DFT results

We ran RPBE on the orthorhombic Pt3Ge2(001) surface [Cmcm] (slab: large) and found that its adsorption energy of O by RPBE is 1.10 eV, its adsorption energy of CO by RPBE is -1.70 eV and its adsorption energy of O less that of CO by RPBE is 2.80 eV. We ran RPBE on the hexagonal BaInSn(10-14) surface [P63/mmc] and found that its adsorption energy of O by RPBE is -0.39 eV, its adsorption energy of CO by RPBE is -0.25 eV and its adsorption energy of O less that of CO by RPBE is -0.14 eV. We ran RPBE on orthorhombic Mg2Rh3Zn [Cmmm] and found that its adsorption energy of O by RPBE is 0.04 eV and its adsorption energy of CO by RPBE is -2.06 eV. We ran RPBE on the chalcopyrite TlCuSe2(110) surface (slab: large) (remark: relaxed again to a volume 9% larger than its try's) and found that its adsorption energy of O by RPBE is 1.94 eV.